compound; symmetry; theory; result
CaAs; P-62m, no. 189; DFT-r2SCAN; "unit cell volume 316.3 Å³; number of atoms in the cell 12"
Y4Pd15Sn; P4/mmm, no. 123; DFT-r2SCAN; "unit cell volume 338.8 Å³; number of atoms in the cell 20"
In2Ga2PAs3; R3m, no. 160; DFT (LDA); "unit cell volume (hexagonal axes) 581.8 Å³; number of formula units Z 3"
Y4Co4InGa; C2/m, no. 12; DFT-PBEsol; unit cell volume (20 atoms) 366.9 Å³